Computed values

Formula; Space group; Functional; Volume [Å³/atom]
In3AlP4; Pmm2; HSE06; 24.3